First-principles data

According to r2SCAN, BaNb2O6 (P4) has a total magnetic moment of 0.00 μB/formula unit.